Simulation summary

* tetragonal GaGe2Bi (space group I-42d): r2SCAN+SOC unit cell volume 440.9 Å³, number of formula units Z 4, volume per atom 27.55 Å³
* trigonal SnIn2Bi3Au3 (space group P3m1): SevenNet-0 (machine-learned potential) unit cell volume 249.6 Å³, number of formula units Z 1
* monoclinic PtPdK4S4 (space group Cm): GGA-PBEsol unit cell volume (Z = 2) 486.3 Å³
* tetragonal Ga2LiRbS4 (space group I-4): r²SCAN unit cell volume 380.7 Å³, number of atoms in the cell 16